HSE06+SOC run on Ag2CdSiTe3Se [Cm] finished: undoped electrical conductivity over relaxation time at 600 K = 0.00016 ×10¹⁸ per Ω m s, undoped electrical conductivity over relaxation time at 900 K = 0.0086 ×10¹⁸ per Ω m s
HISS run on C4H10N2O4 [Pccn] (remark: doubtful) finished: hole eff. mass (directional harmonic avg.) = 2.890 m₀